formula, symmetry, theory, a* − b*
MgNbFe4, F-43m, r²SCAN, -3.5